First-principles data

We ran r2SCAN+rVV10 on orthorhombic CsPbBr3 and found that its vibrational contribution to the free energy at 50 K is 11 meV per atom, its vibrational contribution to the free energy at 100 K is 0.0 meV per atom, its vibrational contribution to the free energy at 200 K is -38 meV per atom, its vibrational contribution to the free energy at 298 K is -88 meV per atom, its vibrational contribution to the free energy at 600 K is -286 meV per atom and its vibrational contribution to the free energy at 1000 K is -609 meV per atom.